Calculated properties

VS (vanadium monosulfide) (#62), (001) in-plane biaxial strain of +1%, no out-of-plane cell relaxation by PBEsol+DMFT -> γ_el 7.342 mJ/(mol K²)
LaRhSn5 (#123) by r2SCAN meta-GGA -> energy above the convex hull 79 meV/atom, cohesive energy E_c 4.11 eV/atom, DOS at E_F 0.55 per eV per atom, γ_bare 9.10 mJ/(mol K²), calculated density 7.99 g/cm^3, ΔH_f (incl. SOC) -0.438 eV/atom
CaAgAuSn (#216) by r2SCAN meta-GGA -> energy above the convex hull 137 meV/atom, cohesive energy E_c 3.37 eV/atom, DOS at E_F 0.26 per eV per atom, γ_bare 2.48 mJ/(mol K²), calculated density 8.98 g/cm^3, ΔH_f (incl. SOC) -0.462 eV/atom
Sr3AuGe3 (C2/m) by r2SCAN meta-GGA -> energy above the convex hull 0.0 meV/atom, cohesive energy E_c 3.66 eV/atom, DOS at E_F 0.30 per eV per atom, γ_bare 4.97 mJ/(mol K²), calculated density 5.91 g/cm^3, ΔH_f (incl. SOC) -0.747 eV/atom
Sc2Co6B (#139) by r2SCAN meta-GGA -> energy above the convex hull 113 meV/atom, cohesive energy E_c 4.91 eV/atom, DOS at E_F 0.42 per eV per atom, γ_bare 8.91 mJ/(mol K²), calculated density 7.08 g/cm^3
Ba2PaO4 (#55) by r2SCAN meta-GGA -> phonon contribution to the entropy (T = 50 K) 21.7 J/(mol K), phonon contribution to the entropy (T = 100 K) 65.8 J/(mol K), phonon contribution to the entropy (T = 200 K) 144.2 J/(mol K), phonon contribution to the entropy (T = 298 K) 203.0 J/(mol K), phonon contribution to the entropy (T = 600 K) 317.1 J/(mol K), phonon contribution to the entropy (T = 1000 K) 404.6 J/(mol K)
Li2C6H4O8S2·2H2O (#2) by r2SCAN+rVV10 -> phonon contribution to the entropy (T = 50 K) 25 J/(mol K), phonon contribution to the entropy (T = 100 K) 81 J/(mol K), phonon contribution to the entropy (T = 200 K) 207 J/(mol K), phonon contribution to the entropy (T = 298 K) 325 J/(mol K), phonon contribution to the entropy (T = 600 K) 619 J/(mol K), phonon contribution to the entropy (T = 1000 K) 896 J/(mol K)
Sc4WRu5 (#123) by r2SCAN meta-GGA -> energy above the convex hull 70 meV/atom, cohesive energy E_c 6.04 eV/atom, DOS at E_F 0.49 per eV per atom, γ_bare 11.6 mJ/(mol K²), calculated density 9.02 g/cm^3, ΔH_f (incl. SOC) -0.482 eV/atom